First-principles data

crystal	symmetry	theory	interband part of Im ε(ω) at a photon energy of 3 eV	interband part of Im ε(ω) at a photon energy of 5 eV
Y3Pt2Si3	Cmcm	r2SCAN	12	9.3